Computed values

Compound & Space group & Functional & Result \\
\hline
In2AlN2As & P3m1 & PET-OMat-S (machine-learned potential) & ΔE$_{f}$ -0.15 eV atom⁻¹ \\
Tl2FePu3O12 & C2/m & r²SCAN & distance to the convex hull 139 meV/atom; E$_{coh}$ per atom 5.03 eV atom⁻¹; crystallographic density D$_{x}$ 7.44 g/cm3; ΔE$_{f}$ with SOC -2.171 eV atom⁻¹ \\